We ran r2SCAN meta-GGA on orthorhombic CuGaS$_3$Zn (C222) (remark: the crystal is unstable) and found that its energy liberated on incorporation of O$_2$ is 4.15 eV per molecule.
We ran EAM (force field) on AuAg2 (C2/m) (-1.5% biaxial strain in the (001) plane) and found that its lowest q = 0 optical phonon frequency ν$_{opt}$ (minus sign if imaginary) is 60.87 cm-1.